Simulation summary

Al2Cr3O12 (P21/c), interstitial Cu | r²SCAN | binding energy of one added Cu atom: -0.13 eV | volume that one added Cu atom takes up: -0.9 Å³ | change of the cell's net moment with one Cu atom added: 1 μB